{"formula": "Ba2ZnSb2", "sg": "Ibam", "xc": "r²SCAN+rVV10", "conduction-band effective mass along b [mₑ]": 0.49, "electron effective mass along the c axis [mₑ]": 1.1, "electron effective mass along the a axis [mₑ]": 1.7}
{"formula": "Sr₅PoSe₄", "sg": "I4/m", "xc": "r²SCAN+rVV10", "electron effective mass in the ab plane [mₑ]": 0.42, "electron effective mass along the c axis [mₑ]": 0.34}
{"formula": "Rb3SrCd2Cl9", "sg": "P-3m1", "xc": "r²SCAN+rVV10", "electron effective mass in the ab plane [mₑ]": 0.35, "electron effective mass along the c axis [mₑ]": 0.54}
{"formula": "NaPb2NpO6", "sg": "P21/c", "xc": "r2SCAN", "electron effective mass at 24° from the normal to the bc plane [mₑ]": 20, "conduction-band effective mass along b [mₑ]": 42}
{"formula": "BaAgTeCl", "sg": "P4/nmm", "xc": "r²SCAN+rVV10", "electron effective mass in the ab plane [mₑ]": 0.27, "electron effective mass along the c axis [mₑ]": 0.90}
{"formula": "Rb₂Bi₂USe₆", "sg": "C2/m", "xc": "r²SCAN+rVV10", "electron mass 5° off the c-axis [mₑ]": 18, "electron effective mass at 5° from the normal to the bc plane [mₑ]": 21, "conduction-band effective mass along b [mₑ]": 47}
{"formula": "Cu3Mo2O8(OH)2", "sg": "P-1", "xc": "r2SCAN", "effective mass of electrons at an angle of 16° to the crystallographic b axis [mₑ]": 4.5, "electron effective mass at 19° from the a axis [mₑ]": 7.7, "me* at 19° from the ab-plane normal [mₑ]": 12}
{"formula": "C₃₀H₃₀Gd₂N₂O₁₆", "sg": "P1̄", "xc": "r²SCAN+rVV10", "me* at 21° from the (010) plane normal [mₑ]": 15, "electron effective mass along a direction 6° from [101̄] [mₑ]": 37}